Zr2Cu (I4/mmm)
functional: DFT-r2SCAN
rms displacement of Zr along c at 298 K: 0.085 Å
root-mean-square displacement of zirconium perpendicular to the c axis at 298 K: 0.079 Å
rms displacement of Cu along c at 298 K: 0.129 Å
root-mean-square displacement of copper perpendicular to the c axis at 298 K: 0.136 Å

Mg4PdSn (C2/c)
functional: DFT-r2SCAN
intraband plasma frequency: 3.89 eV
√⟨v_F²⟩: 6.22 ×10⁵ m/s
interconnect figure of merit ρλ: 21.8 ×10⁻¹⁶ Ω m²
min. plasma freq.: 3.49 eV
ħω_p (max): 4.33 eV
best-axis ρλ: 18.5 ×10⁻¹⁶ Ω m²

Hf3IrAl3Ge2 (P-62m), 193Ir Mössbauer spectroscopy
functional: DFT-r2SCAN
Ir isomer shift relative to Ir metal: 1.42 mm/s

Sn2P2Se6 (P2_1/c)
functional: DFT-HSE06
calculated band-gap energy: 1.71 eV
measured: band gap = 1.73 eV (single crystal)

K3InPa2Te6 (C2/m)
functional: r2SCAN+rVV10
VB1–VB2 splitting in the spin channel of the VBM: 0.07 eV

Mg4Te3Se (P-4m2)
functional: r2SCAN+rVV10
C11: 64.5 GPa
C12: 24.4 GPa
C13: 35.9 GPa
C33: 49.7 GPa
C44: 19.7 GPa
C66: 8.9 GPa

CaIrSn2 (Cmcm)
functional: DFT-r2SCAN
average Bader charge of Ca: 1.39 e
average Bader charge of Ir: -1.58 e
average Bader charge of Sn: 0.10 e

Y4ZrScZn6 (C2/m)
functional: SevenNet-l3i5 (machine-learned potential)
frequency of the lowest Γ-point optical mode (negative values denote imaginary frequencies): 60.99 cm^-1

Rb3LaPm2O6 (C2/m)
functional: DFT-r2SCAN
energy separation between the two highest valence bands: 0.01 eV

Li3CaCuN2 (Imma)
functional: DFT-r2SCAN
Cu quadrupolar coupling constant C_Q (absolute value): 57.3 MHz
maximum copper nuclear quadrupole resonance (NQR) frequency: 28.7 MHz

BaYBSe4 (P2_1/m)
functional: r2SCAN+rVV10
average Bader charge of Ba: 1.48 e
average Bader charge of Y: 1.97 e
average Bader charge of B: 0.83 e
average Bader charge of Se: -1.07 e

V3MnFe2 (P4/mmm)
functional: DFT-r2SCAN
bare intraband plasma frequency ħω_p: 4.45 eV
minimum unscreened plasma energy over polarizations: 4.19 eV
lowest plasmon energy: 15.71 eV
solar absorptance α_s (opaque): 43 %
fraction of daylight transmitted by a 10-nm-thick film: 24 %
hyperbolic bandwidth: 0.00 eV

WMoS3Te (P3m1), on the lattice of WVS3Te
functional: r2SCAN+D3(BJ)
frequency of the lowest Γ-point optical mode (negative values denote imaginary frequencies): 32.97 cm^-1

fluorite CeO2, Ru interstitial
functional: r2SCAN with HSE06 band edges
remark: further charges may be stable
(+4/+3) charge transition level above the VBM: 2.03 eV
(+4/+3) charge transition level below the CBM: 1.49 eV
(+3/+2) charge transition level above the VBM: 2.21 eV
(+3/+2) charge transition level below the CBM: 1.30 eV

PbCd2Se2Te (P3m1), on the lattice of PbSn2Se2Te
functional: SCAN+rVV10
calculated lowest direct bandgap: 0.589 eV

Zn3Ga2Se6 (R3), neutral Zn monovacancy, 44-atom cell
functional: DFT-HSE06
calculated largest E_g near the Fermi energy: 1.585 eV
calculated gap between the highest occupied and lowest unoccupied levels: 1.585 eV

Sr2PaScAs4 (P2/m)
functional: r2SCAN+rVV10
number of electrons in occupied 6d states per Pa atom: 2.9
number of electrons in occupied 5f states per Pa atom: 1.6
centre of gravity of the occupied Pa 5f states with respect to the top of the valence band: -0.97 eV
number of electrons in occupied 3d states per Sc atom: 1.6
number of electrons in occupied 4s states per As atom: 1.6
centre of gravity of the occupied As 4s states with respect to the top of the valence band: -9.69 eV

Mg3CdTe4 (P-43m), (331) surface
functional: r2SCAN+rVV10
surface energy per unit area: 0.54 J m-2

Cs3BaGe2Br9 (P-3m1)
functional: r2SCAN+rVV10
energy separation between the two highest valence bands: 1.49 eV

β-LiAsSe2, substitutional Co on the Li site, in the growth that favours it most
functional: r2SCAN with HSE06 band edges
remark: further charges may be stable
formation energy in the +3 charge state with the Fermi level at the valence band maximum: 0.40 eV
formation energy in the +2 charge state with the Fermi level at the valence band maximum: -0.06 eV
formation energy in the +1 charge state with the Fermi level at the valence band maximum: 0.04 eV
formation energy in the 0 charge state with the Fermi level at the valence band maximum: 1.15 eV

Na2PdH2 (I4/mmm), p-type conduction
functional: HSE06+SOC
(S²σ/τ)_max at T = 300 K: 1.3 ×10¹⁰ W/(m K² s)
(S²σ/τ)_max at T = 600 K: 3.7 ×10¹⁰ W/(m K² s)
(S²σ/τ)_max at T = 900 K: 6.4 ×10¹⁰ W/(m K² s)

In2SnTe (I-42d), substitutional Cr on the In site
functional: the study of a defect (r2SCAN+rVV10, against HSE06's band edges)
ΔE_f of the defect at midgap under optimal growth conditions for its formation: 1.32 eV

LuZn3P3 (P6_3/mmc)
functional: DFT-HSE06
remark: without LO-TO splitting
maximum zone-center phonon frequency (no LO-TO splitting): 369 cm^-1

YTa2Os3 (P4/mmm)
functional: DFT-r2SCAN
bulk modulus: 210 GPa